First-principles data

Compound; Symmetry; Method; Result
Ni9CuSb2; P4/mmm; DFT (r2SCAN); "number of electrons in occupied 5p states per Sb atom 3.5; normalized first moment of the occupied Sb 5p projected density of states about EF -5.37 eV"
UTlRbBr6; P-31c; r2SCAN+U; "number of electrons in occupied 4p states per Rb atom 6.0; occupied Rb 4p band center relative to the valence band maximum -9.96 eV; number of electrons in occupied 6s states per Tl atom 2.0; occupied Tl 6s band center relative to the valence band maximum -3.53 eV; number of electrons in occupied 6p states per Tl atom 0.7; number of electrons in occupied 6d states per U atom 2.2"
Al3Ca3N5; P-1; DFT (r2SCAN); "number of electrons in occupied 3p states per Al atom 0.9; occupied Al 3p band center relative to the valence band maximum -2.87 eV; number of electrons in occupied 2p states per N atom 4.7; occupied N 2p band center relative to the valence band maximum -1.84 eV"
SnIn6Mg; P4/mmm; DFT (r2SCAN); "number of electrons in occupied 5s states per In atom 1.3; normalized first moment of the occupied In 5s projected density of states about EF -4.69 eV; number of electrons in occupied 5p states per In atom 1.9; normalized first moment of the occupied In 5p projected density of states about EF -3.58 eV; number of electrons in occupied 5s states per Sn atom 1.6; normalized first moment of the occupied Sn 5s projected density of states about EF -6.37 eV"
Y2PdCu3; Pmm2; DFT (r2SCAN); "number of electrons in occupied 4d states per Y atom 2.1; normalized first moment of the occupied Y 4d projected density of states about EF -2.47 eV; number of electrons in occupied 4d states per Pd atom 9.4; normalized first moment of the occupied Pd 4d projected density of states about EF -3.40 eV; number of electrons in occupied 3d states per Cu atom 9.7; normalized first moment of the occupied Cu 3d projected density of states about EF -3.14 eV"
NbNi6Cu5; P2/m; DFT (r2SCAN); "number of electrons in occupied 4d states per Nb atom 4.5; normalized first moment of the occupied Nb 4d projected density of states about EF -3.42 eV; number of electrons in occupied 3d states per Ni atom 8.9; normalized first moment of the occupied Ni 3d projected density of states about EF -1.78 eV; number of electrons in occupied 3d states per Cu atom 9.7; normalized first moment of the occupied Cu 3d projected density of states about EF -3.03 eV"
SnIn3Ba; Cmcm; DFT (r2SCAN); "number of electrons in occupied 5s states per Sn atom 1.3; normalized first moment of the occupied Sn 5s projected density of states about EF -7.77 eV; number of electrons in occupied 5p states per Sn atom 3.0; normalized first moment of the occupied Sn 5p projected density of states about EF -2.99 eV"
SrPd4P6; C2/c; DFT (r2SCAN); "number of electrons in occupied 4d states per Pd atom 9.1; occupied Pd 4d band center relative to the valence band maximum -3.90 eV; number of electrons in occupied 3p states per P atom 3.6; occupied P 3p band center relative to the valence band maximum -3.79 eV"